At the DFT (r2SCAN) level, MnPd₆Au₂ [C2/m, No. 12] shows a C46 of -1.0 GPa.
At the r²SCAN+rVV10 with HSE06 band edges level, a silicon-for-aluminum substitution in Sr₃AlAs₃ [Cmce, No. 64] (at the chemical potential limit most favorable to the defect) (remark: further charges may be stable) shows a formation energy (charge +1, Fermi level at VBM) of -0.37 eV.
According to hybrid DFT (HSE06), WMo2Cr [F-43m] has a computed band gap E_g of 0.0 eV.
At the r²SCAN+U+rVV10 level, K₂WBr₂Cl₄ [I4/m, No. 87] shows an energy offset ΔE to the next same-spin valence band of 0.00 eV.
At the DFT (r2SCAN) level, a germanium-for-yttrium substitution in cubic Y₂O₃ shows a metastable donor level (+/0) above E_v of 3.43 eV and a metastable acceptor level (0/-) above E_v of 2.41 eV.
At the DFT (r2SCAN) level, ScPt2Ga [P63/mmc] shows an atomic volume of 17 Å³/atom.
According to DFT (r2SCAN), La₂Pt₃ZnGe₄ [P-4m2, No. 115] has a mean Bader charge on lanthanum atoms of 1.62 e, a mean Bader charge on platinum atoms of -1.23 e, a mean Bader charge on zinc atoms of 0.17 e and a mean Bader charge on germanium atoms of 0.07 e.
According to DFT (r2SCAN), La2NiCu3Ga4 [P-4m2] has an ε_2^inter(3 eV) of 7.8 and an ε_2^inter(5 eV) of 7.9.
According to DFT (LDA), CdIrF₆ [R-3, No. 148] (in the HgIrF₆ lattice) has a computed band gap E_g of 0.0 eV.
According to DFT (r2SCAN), Y₂Pd₃ZnGa₄ [P-4m2, No. 115] has an atomic volume of 18 Å³/atom.
At the r²SCAN+rVV10 level, MgSbO₂Br [P2₁/m, No. 11] shows a computed E_g^dir of 3.56 eV and a computed energy gap including spin-orbit interaction of 3.11 eV.
According to DFT (r2SCAN), Sr₄MgFe₂O₆S₂ [P-4m2, No. 115] (at 600 kelvin) has a median phonon group velocity (heat-carrying modes, minimum-κ direction) of 2.1 km s⁻¹ and a median phonon scattering time for heat-carrying modes in the direction of poorest heat conduction of 10 ps.
According to r²SCAN+rVV10, YCu₂ScTe₄ [P2/m, No. 10] has a C46 of 9.3 GPa.
According to DFT (r2SCAN), a germanium-for-gallium substitution in SrMgZnGa₂ [I-4m2, No. 119] (1/10 substitution) has a substitution energy E_sub of -0.4 eV.
According to r²SCAN+rVV10, BaUHfS₆ [P-31c, No. 163] has a formation energy of -1.7 eV atom⁻¹.
At the r²SCAN+rVV10 level, Cs2PdBr2F4 [I4/mmm] shows an ab-plane effective electron mass of 3.7 m_0 and an electron effective mass along c of 0.091 m_0.